Compound; Symmetry; Method; Result; observed
cubic perovskite BaThO3; -; HSE06; calculated minimum direct band gap 4.62 eV; -
CaGe2F6; P21/c; r²SCAN+rVV10; calculated minimum direct band gap 4.84 eV; -
ZnSc2S4; Fd-3m, cubic; HSE06; calculated minimum direct band gap 1.57 eV; optical gap = 2.1 eV (spinel, optical absorption)
TlSbTe2; P-1, triclinic; r²SCAN+rVV10; calculated minimum direct band gap 0.59 eV; -
NaLiBa2Sb2; Pmma; HSE06; calculated minimum direct band gap 0.95 eV; -
BaS2; C2/c, monoclinic; HSE06; "calculated minimum direct band gap 2.77 eV; mass per unit volume 3.75 g/cm³; E_compound − E_competing phases -29 meV per atom"; density = 3.84 g/cm³ (YbS2 type, single crystal, X-ray density, X-ray diffraction)
HgCl; P21/c; r²SCAN+rVV10; calculated minimum direct band gap 3.05 eV; -
C4Cl6; R-3, rhombohedral; HSE06; calculated minimum direct band gap 5.72 eV; -
CuZn3BS5; P1, triclinic; HSEsol; "calculated minimum direct band gap 3.29 eV; mass per unit volume 4.22 g/cm³"; -
Ac2Br3ClF2; P3m1, trigonal; HSE06; calculated minimum direct band gap 5.53 eV; -
MnF3; C2/c, monoclinic; HSE06; "calculated minimum direct band gap 2.34 eV; mass per unit volume 3.40 g/cm³"; density = 3.701 g/cm³ (monoclinic, VF3 type, powder, 291 K, X-ray diffraction)
CaBeI4; Pmn21, orthorhombic; HSE06; calculated minimum direct band gap 4.29 eV; -
Zn2MoO4Br2; C2; HSE06; calculated minimum direct band gap 5.00 eV; -
LiFeSe2; R3m, rhombohedral; HSE06; calculated minimum direct band gap 1.54 eV; -
LiTaNF3; P1; HSE06; calculated minimum direct band gap 4.61 eV; -
NaRh2O4H; P-3m1, trigonal; r2SCAN; calculated minimum direct band gap 1.83 eV; -